Computed values

Calculations on MgZrZn (P4/nmm) with DFT (r2SCAN) yield a unit cell volume (6 atoms) of 117.3 Å³ and a volume per atom of 19.55 Å³.

With SevenNet-l3i5 (machine-learned potential), we obtain for 3C-carborundum (F-43m) a volume of the unit cell of 84.03 Å³ and a number of atoms in the cell of 8.

With SevenNet-l3i5 (machine-learned potential), we obtain for B2 CoFe (Pm-3m) a unit cell volume (2 atoms) of 22.96 Å³.

With DFT (PBEsol), we obtain for RhFeSi (P-62m) a unit cell volume (9 atoms) of 116.3 Å³ and a volume per atom of 12.93 Å³.